Computed values

At the r2SCAN level, Am5Ta2O12 (C2/m) shows a computed band gap with spin-orbit coupling of 0.00 eV. At the r2SCAN level, SrRhSn (P4/nmm) shows a computed band gap with spin-orbit coupling of 0.00 eV. At the HSE06 level, PtVSe5 (Cmcm) shows a computed band gap with spin-orbit coupling of 0.00 eV. At the r2SCAN level, Pd7ZnBi2As2 (C2/m) shows a computed band gap with spin-orbit coupling of 0.00 eV. According to HSE06, a random mixed crystal of AlAs1−xNx (x = 0.031) (F-43m) has a computed band gap with spin-orbit coupling of 1.93 eV, a computed gap bowing of 5.11 eV and a bowing with spin-orbit coupling of 5.03 eV. At the r²SCAN+rVV10 level, TaRu2Te6 (C2/m) shows a computed band gap with spin-orbit coupling of 0.00 eV. At the HSE06 level, Ba4Zr3TiO12 (P4/mmm) shows a computed band gap with spin-orbit coupling of 3.32 eV. According to r2SCAN, FeCo6Pt (C2/m) has a computed band gap with spin-orbit coupling of 0.00 eV. At the HSE06 level, Sr2IrP (P21/m) shows a computed band gap with spin-orbit coupling of 0.00 eV. According to r2SCAN, SrIr2Al2 (I4/mmm) has a computed band gap with spin-orbit coupling of 0.00 eV. At the HSE06 level, Y6Pt2Se3S (C2/m) shows a computed band gap with spin-orbit coupling of 0.00 eV. At the r2SCAN level, Sc3Sb2O2 (C2/m) shows a computed band gap with spin-orbit coupling of 0.00 eV. At the r2SCAN level, Pd7Cu4Au (P-3m1) shows a computed band gap with spin-orbit coupling of 0.00 eV. At the HSE06 level, Gd8RuTa7O32 (C2) shows a computed band gap with spin-orbit coupling of 2.72 eV. According to r2SCAN, Au9InSn2 (P-1) has a computed band gap with spin-orbit coupling of 0.00 eV. According to r2SCAN, ZrTaMo2 (Imm2) has a computed band gap with spin-orbit coupling of 0.00 eV. At the r2SCAN level, Ti6TaIn (R-3m) shows a computed band gap with spin-orbit coupling of 0.00 eV. According to r2SCAN, PaGeS4 (I41/amd) has a computed band gap with spin-orbit coupling of 0.00 eV. At the r²SCAN+rVV10 level, BiAlSe2 (R-3m) shows a computed band gap with spin-orbit coupling of 0.00 eV. At the r2SCAN level, V4Au2CN (P-3m1) shows a computed band gap with spin-orbit coupling of 0.00 eV. According to r2SCAN, HfRhPtZn (I-4m2) has a computed band gap with spin-orbit coupling of 0.00 eV. According to r2SCAN, MgZrRhPt (F-43m) has a computed band gap with spin-orbit coupling of 0.00 eV. At the r2SCAN level, Ir3Te2Se6 (R-3) shows a computed band gap with spin-orbit coupling of 0.00 eV. At the HSE06 level, a random mixed crystal of (AlxAs1−x)2O3 (x = 0.75) (R-3c) (remark: The cell didn't keep the structure that is given, since its atoms moved up to 2.2 Å from their sites, so its values are those of a distorted form) shows a computed band gap with spin-orbit coupling of 3.72 eV. According to r²SCAN+rVV10, Tl2RhBr6 (Fm-3m) has a computed band gap with spin-orbit coupling of 0.00 eV. At the HSE06 level, Cs4CaSn3Br12 (Im-3m) shows a computed band gap with spin-orbit coupling of 1.62 eV. According to r²SCANh, Cu15Mg8GaSi8Se24S8 (P1) has a computed band gap with spin-orbit coupling of 1.92 eV, a density of 4.39 g/cm³ and an energy above competing phases of 44 meV/atom. According to r2SCAN, Fe2NiPt6 (Fmmm) has a computed band gap with spin-orbit coupling of 0.00 eV. At the HSE06+D3 level, AgRe8Te8Se8Cl31 (P1) shows a computed band gap with spin-orbit coupling of 2.06 eV, a density of 4.94 g/cm³ and an energy above competing phases of 15 meV/atom. According to r²SCAN+rVV10, Ni2WSe4 (I-42m) has a computed band gap with spin-orbit coupling of 0.00 eV. At the r²SCAN+rVV10 level, LaY2Bi3 (P-3m1) shows a computed band gap with spin-orbit coupling of 0.00 eV. At the r2SCAN level, ordered VW0.5Mo0.5 (P4/mmm) shows a computed band gap with spin-orbit coupling of 0.00 eV.